First-principles data

CuRh<sub>8</sub> [I4/mmm] was studied in r2SCAN meta-GGA, where its cell volume V (18 atoms) equals 244.1 Å³ and its volume per atom equals 13.56 Å³.